Computed values

[r2SCAN] MnSc₂Se₄ (manganese scandium selenide) [No. 12], temp. 600 K: 3rd-order/2nd-order force ratio in percent for thermal displacements with classical statistics = 27, 4ph percentage of the scattering rate of heat-carrying modes = 14, off-diagonal contribution to lattice thermal conductivity in percent = 16
[r2SCAN] titanium nitride, temp. 300 K: 3rd-order/2nd-order force ratio in percent for thermal displacements with classical statistics = 13, 4ph percentage of the scattering rate of heat-carrying modes = 21, off-diagonal contribution to lattice thermal conductivity in percent = 0.00
[r2SCAN+U] Mg₃₀MnFeO₃₂ (magnesium manganese iron oxide) [No. 47], temp. 300 K: 3rd-order/2nd-order force ratio in percent for thermal displacements with classical statistics = 12, 4ph percentage of the scattering rate of heat-carrying modes = 4
[r2SCAN] GeInO₃ [No. 162], temp. 300 K: 3rd-order/2nd-order force ratio in percent for thermal displacements with classical statistics = 16, 4ph percentage of the scattering rate of heat-carrying modes = 5, off-diagonal contribution to lattice thermal conductivity in percent = 1
[r2SCAN] NaMnP (sodium manganese phosphide) [No. 129], temp. 300 K: 3rd-order/2nd-order force ratio in percent for thermal displacements with classical statistics = 19, 4ph percentage of the scattering rate of heat-carrying modes = 8, off-diagonal contribution to lattice thermal conductivity in percent = 2
[r2SCAN+rVV10] Ga2TeSe2 [Cc], at 600 K: 3rd-order/2nd-order force ratio in percent for thermal displacements with classical statistics = 26, 4ph percentage of the scattering rate of heat-carrying modes = 29, off-diagonal contribution to lattice thermal conductivity in percent = 9
[r2SCAN] YbBi2O4Br [P4/mmm], at 300 K: 3rd-order/2nd-order force ratio in percent for thermal displacements with classical statistics = 15, 4ph percentage of the scattering rate of heat-carrying modes = 10, off-diagonal contribution to lattice thermal conductivity in percent = 3
[r2SCAN] Mn-Sn compound Mn₃Sn₂ [No. 62], temp. 300 K: 3rd-order/2nd-order force ratio in percent for thermal displacements with classical statistics = 19, 4ph percentage of the scattering rate of heat-carrying modes = 5, off-diagonal contribution to lattice thermal conductivity in percent = 9
[r2SCAN] Ba₃MgRu₂O₉ (barium magnesium ruthenium oxide) [No. 164], temp. 600 K: 3rd-order/2nd-order force ratio in percent for thermal displacements with classical statistics = 21, 4ph percentage of the scattering rate of heat-carrying modes = 9, off-diagonal contribution to lattice thermal conductivity in percent = 14
[r2SCAN+U] NiCr₂TiO₆ (nickel chromium titanium oxide) [No. 146], temp. 300 K: 3rd-order/2nd-order force ratio in percent for thermal displacements with classical statistics = 14, 4ph percentage of the scattering rate of heat-carrying modes = 3, off-diagonal contribution to lattice thermal conductivity in percent = 1
[r2SCAN] open-framework silicon (Si24) [No. 63], temp. 600 K: 3rd-order/2nd-order force ratio in percent for thermal displacements with classical statistics = 21, 4ph percentage of the scattering rate of heat-carrying modes = 13, off-diagonal contribution to lattice thermal conductivity in percent = 1
[r2SCAN+U] Ni3(AsO4)2 [P-1], at 600 K: 3rd-order/2nd-order force ratio in percent for thermal displacements with classical statistics = 21, 4ph percentage of the scattering rate of heat-carrying modes = 20, off-diagonal contribution to lattice thermal conductivity in percent = 22